Compound	Space group	Case	Functional	Orientationally averaged κ$_{ph}$ at T = 300 K from the BTE with MLIP force constants [W/(m K)]	Lattice thermal conductivity along the most conductive direction at 300 K from the Boltzmann transport equation with a machine-learned potential [W/(m K)]	Lattice thermal conductivity along the least conductive direction at 300 K (BTE, machine-learned potential) [W/(m K)]	MLIP-based Boltzmann-transport lattice thermal conductivity anisotropy (highest/lowest direction) at 300 K	Directionally averaged lattice thermal conductivity κ$_L$ of the isotopically pure crystal at 300 K from the phonon BTE with an ML potential [W/(m K)]	Average phonon broadening relative to mode frequency at 300 K from the BTE with a machine-learning force field [%]
AuPd$_2$Zn$_2$AgO$_6$	Cm, monoclinic	temperature: 300	Boltzmann equation in PET-MAD, on a structure that the potential relaxed and DFT didn't	7.72	14.38	4.24	3.39	7.94	1.49